DFT results

Calculations on the BaWO₄ (001) (I4₁/a)/Ge (100) (Fd3̄m) interface with r²SCAN+rVV10 with HSE06 band edges yield a valence offset (film less substrate) of -4.80 eV and a conduction offset (film less substrate) of 0.740 eV.
Calculations on the SrZnF₄ (001) (I4₁/a)/MgAs₄ (101) (P4₁2₁2) interface with r²SCAN+rVV10 with HSE06 band edges yield a valence offset (film less substrate) of -5.08 eV and a conduction offset (film less substrate) of 1.17 eV.